Computed values

Q: What does hybrid DFT (HSE06) give for In<sub>3</sub>O<sub>4</sub> (space group Fd-3m)?
A: The cell volume (Z = 8) is 791.3 Å³ and the volume per atom is 14.13 Å³.

Q: What does DFT (r2SCAN) give for PdAgLi<sub>2</sub> (space group Fm-3m)?
A: The unit cell volume (16 atoms) is 225.4 Å³.